Calculated properties

Task: estimate the DFT-r2SCAN result for Ba3CeSn2O9 in #164.
Answer: computed direct gap Eg,dir with spin-orbit coupling included 2.53 eV

Q: What does DFT-r2SCAN give for plutonium monoarsenide in #221?
A: The number of 6d electrons per plutonium atom in filled states is 2.2, the number of 5f electrons per plutonium atom in filled states is 5.4, the mean energy of the filled plutonium 5f states measured from the Fermi level is -1.11 eV, the number of 4s electrons per arsenic atom in filled states is 1.4, the mean energy of the filled arsenic 4s states measured from the Fermi level is -10.49 eV and the number of 4p electrons per arsenic atom in filled states is 3.4.

Q: What does r2SCAN + SOC give for Rb2CuVS4 in #70 (remark: The undoped crystal's own electrons and holes change the coefficient by 10 μV/K or more up to 10¹⁸ per cm³ at 900 K, and the second set's often at heavier doping and lower temperature too. Those values hang on the gap, and on giving electrons and holes the same relaxation time. r2SCAN usually makes a gap too narrow)?
A: The undoped Seebeck coefficient at 900 K in the density-of-states scattering model is 326 μV/K.

Task: estimate the r2SCAN+rVV10 result for pyrite-type Ir3Te8 in #148.
Answer: optical reflectivity R at 450 nm 48 %, optical reflectivity R at 550 nm 46 %, optical reflectivity R at 633 nm 47 % and optical reflectivity R at 650 nm 47 %

Task: estimate the DFT-PBEsol result for Co3PdC in Pm-3m.
Answer: atomic volume 10.4 Å³ per atom

Q: What does DFT-r2SCAN give for RbCoHfS3 in #11?
A: The formation energy per atom is -1.43 eV/atom.

Task: estimate the r2SCAN + SOC result for Cs2KCd2Br7 in #139.
Answer: VB spin splitting 0.00 meV, valence-band spin-splitting strength αv 0.00 eV Å, spin splitting of the conduction band 0.00 meV and conduction-band spin-splitting coefficient α 0.00 eV Å

Q: What does r2SCAN+D3(BJ) give for a freestanding sheet of scandium sesquiselenide in #164 (1-layer)?
A: The cleavage energy Ecl is 0.29 J/m^2.

Q: What does rVV10 give for Sr2ZnO2Br2 in #12?
A: The atomic volume is 22.4 Å³ per atom.

Q: What does DFT-PBEsol give for cobalt diselenide in #58 (constrained to the CoTe2 lattice)?
A: The mean nearest-neighbor separation is 2.538 Å and the average of the 3 shortest interatomic distances from the Se site is 2.560 Å.

Q: What does r2SCAN+rVV10 give for a film of α-Ge3N4(10-10) on tetragonal lanthanum oxyfluoride (100)?
A: The work of separation (WoS) is 1.89 J/m^2, the shortest distance across the interface is 1.73 Å and the dipole-induced potential shift at the interface is 1.39 eV.

Task: estimate the r2SCAN+rVV10 result for ordered Rb0.75K0.25TlCl2 in #166.
Answer: Cl c-axis RMS displacement at 298 K 0.183 Å and rms thermal displacement of Cl atoms normal to the c axis at 298 K 0.189 Å

Task: estimate the r2SCAN+rVV10 with HSE06 band edges result for orthorhombic lead chloride (001) contacted by γ′-Cu3Al(100) (remark: this method failed a lab check: a barrier's change between two metals on one substrate).
Answer: hole Schottky barrier 3.18 eV

Q: What does r2SCAN shifted to the HSE06 gap give for RbKSeO3 in #164?
A: The real part of the refractive index at 589 nm with the electric field perpendicular to c is 1.70 and the RI at 589 nm (along c) is 1.60.

Task: estimate the HSE06 + SOC result for PtSnSe in #29.
Answer: intrinsic σ/τ at 600 K 0.013 ×10¹⁸ per Ω m s and intrinsic σ/τ at 900 K 0.24 ×10¹⁸ per Ω m s

Task: estimate the r2SCAN+U result for MnSb4O6Cl2 in #19.
Answer: energy above the convex hull 0.0 meV/atom, ρ_calc 4.87 g/cc and ΔHf (incl. SOC) -1.537 eV/atom

Q: What does r2SCAN+rVV10 give for a film of hexagonal rhenium(0001) on delafossite PtCoO2(0001)?
A: The work of separation (WoS) is 7.64 J/m^2, the shortest distance across the interface is 2.70 Å and the Φ(Re) − Φ(PtCoO2) is -0.338 eV.

Q: What does DFT-r2SCAN give for Ta2Nb5Mo4 in #12?
A: The bulk elastic modulus is 213 GPa.

Task: estimate the DFT-r2SCAN result for NiAlS2 in #24 (absolute temperature 300 K).
Answer: cutoff frequency for 50% of the phonon heat transport 45 cm^-1 and cutoff frequency for 90% of the phonon heat transport 114 cm^-1

Q: What does DFT-PBEsol give for ordered CsAlSe1.5S0.5 in #6?
A: The G_VRH is 5.37 GPa, the VRH-averaged elastic modulus E is 14.19 GPa, the median of the optical transition energies is 6.325 eV, the polycrystalline Poisson's ratio ν (Hill average) is 0.322 and the longitudinal acoustic velocity (polycrystalline average) is 2.460 km s⁻¹.

Task: estimate the PBEsol + SOC result for VWMo6 in P4/mmm.
Answer: ρ (I ∥ a) at 300 K 7.0 μΩ·cm and c-axis resistivity at 300 K 7.4 μΩ·cm

Task: estimate the r2SCAN+rVV10 result for Th3SbAs3 in #161.
Answer: formation energy per atom -1.43 eV/atom

Q: What does DFT-HSE06 give for Sn3Se3S in #11?
A: The computed energy band gap of an isolated layer is 0.73 eV.

Task: estimate the r2SCAN+U and HSE06 result for namansilite (NaMnSi2O6).
Answer: frequency of the strongest IR mode 982 cm^-1, intensity of the strongest IR band 1781 km/mol, total infrared absorption intensity 8447 km/mol and ωLO,max 1152 cm^-1

Task: estimate the PET-OMAD-S (machine-learned potential) result for ZrNbV4 in #216 (-1% axial strain in the [111] direction) (remark: without LO-TO splitting).
Answer: top zone-centre optical mode 320 cm^-1

Q: What does DFT-PBEsol give for Ba2PH in #129?
A: The formation energy per atom is -0.84 eV/atom.

Task: estimate the DFT-r2SCAN result for Zr4C2SbTe in #187.
Answer: unscreened Drude plasma frequency ħω_p 3.70 eV, minimum Drude plasma frequency over polarization directions 2.76 eV, lowest plasmon excitation energy 18.35 eV, quasi-static Q_LSPR (−ε1/ε2) at 633 nm 0.12, opaque-surface solar absorptance α_sol 47 % and daylight transmittance of a 10 nm film 36 %

Task: estimate the r2SCAN+U result for FeInAlF6 in C2.
Answer: d(log moment)/d(log volume) 0.00 and bulk modulus of elasticity 38.0 GPa

Task: estimate the DFT-r2SCAN result for pekovite (SrSi2B2O8).
Answer: root mean square displacement (RMSD) of Sr along the crystallographic a axis at 298 K 0.086 Å, rms displacement u_rms of Sr along [010] at T = 298 K 0.076 Å, Sr c-axis RMS displacement at 298 K 0.078 Å, root mean square displacement (RMSD) of Si along the crystallographic a axis at 298 K 0.063 Å, rms displacement u_rms of Si along [010] at T = 298 K 0.059 Å and Si c-axis RMS displacement at 298 K 0.056 Å

Task: estimate the DFT-r2SCAN result for a neutral C vacancy (V(C)) (site 2 of 5) in NbW3MoC5 in #156 (vs. pure elements, 40 atoms/cell).
Answer: E_f 2.49 eV

Task: estimate the r2SCAN+rVV10 result for amorphous germanium-tellurium-selenium (18 at.% Ge, 66 at.% Te and 16 at.% Se) (remark: a learned potential made the glass).
Answer: harmonic specific heat at 500 K 0.224 J/(g K) and harmonic specific heat at 600 K 0.225 J/(g K)

Task: estimate the DFT-r2SCAN result for HfTiAl in #194.
Answer: optical reflectivity R at 450 nm 51 %, optical reflectivity R at 550 nm 52 %, optical reflectivity R at 633 nm 52 % and optical reflectivity R at 650 nm 53 %